Simulation summary

Within r²SCAN+rVV10, without spin-orbit coupling, averaged at 300 K, over all directions, Sr3MoO6 [R-3] is found to have an average hole effective mass of 5.72 m₀.

Within r2SCAN meta-GGA, Ga3 Mn1 Sc2 [Fmmm, orthorhombic] is found to have a ρλ figure of merit along the worst transport axis of 44.5 ×10⁻¹⁶ Ω m².

cubic GaN (110) with a ZrTe3 (10-1) overlayer was studied in r²SCAN+rVV10 with HSE06 band edges (remark: this method failed a lab check: a barrier's change between two metals on one substrate), where its Schottky barrier height for electrons equals 1.24 eV and its Schottky barrier height for holes equals 1.76 eV.

Within a dielectric-dependent hybrid+SOC, La0.5Y0.5Al0.25Sc0.75O3/LaSc0.75Y0.25O3 on PbSn0.5Ti0.5O3(001) is found to have a valence band offset ΔEv (positive if lower in LaSc0.75Y0.25O3) of -0.007 eV, a calculated band gap of La0.5Y0.5Al0.25Sc0.75O3 of 6.349 eV and a calculated band gap of LaSc0.75Y0.25O3 of 6.350 eV.

barium cadmium diphosphate [P-1, triclinic] was studied in r2SCAN meta-GGA, where its average Bader volume per Ba atom equals 23.8 Å^3, its average Bader volume per Cd atom equals 14.6 Å^3, its average Bader volume per P atom equals 2.8 Å^3 and its average Bader volume per O atom equals 15.1 Å^3.

Within r²SCAN+D4, a (100)-oriented Ag1 B1 Hg2 Se4 surface [I-4, tetragonal] (14.4 Å film) is found to have a surface ionization potential (IP) of 5.66 eV.

Within r²SCAN+U, La2 Mn1 O7 Sb1 [Imma, orthorhombic] (remark: has imaginary modes; may be too low, without LO-TO splitting) is found to have a phonon cutoff frequency of 709 cm^-1.

Within r2SCAN meta-GGA, Ag4 Ga8 La1 [I4/mmm, tetragonal] is found to have an average Bader volume per La atom of 22.9 Å^3, an average Bader volume per Ag atom of 18.7 Å^3 and an average Bader volume per Ga atom of 17.8 Å^3.

Within HSE06 hybrid DFT, Fe2ZnC [R-3m] is found to have a calculated Eg of 0.00 eV.

Within r²SCAN+D4, at 0 K, by one route, Bi2GeSe4 [Cm] is found to have a Psp of 20.9 μC/cm².

Experiment gives LiBr (Fm-3m) a formation enthalpy of -83.9 kcal/mol (NaCl type, 298 K). Within PET-OMat (a learned potential that was trained on PBE), at its own relaxed structure and not DFT's, rock-salt lithium bromide [Fm-3m, cubic] is found to have a ΔEf of -1.55 eV/atom.

The (10-10) surface of La2Zn6Ge3 [P-62m] (13.2 Å film) was studied in r2SCAN meta-GGA, where its mean nearest-neighbor separation equals 2.639 Å, its slab thickness d between the centres of the outermost atoms equals 11.74 Å and its closest atom–atom distance equals 2.468 Å.

Within r2SCAN meta-GGA, Co3 In1 Zr3 [Cmcm, orthorhombic] is found to have a theoretical density of 7.99 g/cc, a signed distance to the hull of all other phases (positive above) of 135 meV/atom, an atomisation energy per atom of 5.01 eV/atom and a D(EF) of 0.61 per eV per atom.

Within r2SCAN meta-GGA, double perovskite LiLa2NbO6 is found to have an E above hull of 5 meV/atom, an atomisation energy per atom of 6.61 eV/atom and a theoretical density of 6.10 g/cc.

A Cu-site vacancy (V_Cu) in roterbärite (BiCuPdSe3) was studied in HSE06 hybrid DFT, where its trap level Et − Ev (0/-) equals 0.01 eV and its trap depth Ec − Et (0/-) equals 0.99 eV.

Within r²SCAN+U, Cr1 F6 Li1 Na2 [P21/c, monoclinic] is found to have a Cr local moment of 2.40 μ_B.